Calculations on SrGe2 in Pnma with r²SCANh yield a calculated maximum gap around the Fermi energy of 0.816 eV and a calculated E_gap (HOMO-LUMO) of 0.816 eV.
Calculations on substitutional selenium on the bromine site (site 1 of 4) in CsTlBr4 (cesium tetrabromothallate(III)) in P212121 (Se doping level: 6.25%) with r²SCAN+D3(BJ)-ATM yield a calculated maximum gap around the Fermi energy of 0.292 eV.
Calculations on I substituting for Cl in KAuCl2 in P63/mmc (1 in 16) with HSE06 yield a calculated maximum gap around the Fermi energy of 4.671 eV and a calculated E_gap (HOMO-LUMO) of 4.671 eV.
Calculations on substitutional vanadium on the molybdenum site (site 1 of 2) in LiAlMo2O8 (lithium aluminum molybdate) in P-1 (1 in every 8 substituted) with HSE06 yield a calculated maximum gap around the Fermi energy of 2.779 eV, a calculated E_gap (HOMO-LUMO) of 2.294 eV, a total spin magnetic moment of the cell of 1 μB and a largest single-site spin moment (m_max) of 0.771 μB.
With LDA, we obtain for substitutional iron on the silicon site in HP-clinoenstatite magnesium metasilicate (Fe doping level: 25%) (remark: doubtful) a calculated maximum gap around the Fermi energy of 1.801 eV. In the lab, undoped MgSiO3 (enstatite, Pbca) shows a band gap of 8.8 eV (300 K, normal-incidence specular reflectance).
Calculations on AgCuCdSiTe4 in I-4 with PBEsol yield a calculated maximum gap around the Fermi energy of 0.269 eV and a calculated E_gap (HOMO-LUMO) of 0.269 eV.
With rVV10, we obtain for CaSnBr4 in C2/m a calculated maximum gap around the Fermi energy of 2.360 eV and a calculated E_gap (HOMO-LUMO) of 2.360 eV.
With HSE06, we obtain for CaAl2SiO6 in Cc a calculated maximum gap around the Fermi energy of 6.643 eV and a calculated E_gap (HOMO-LUMO) of 6.643 eV.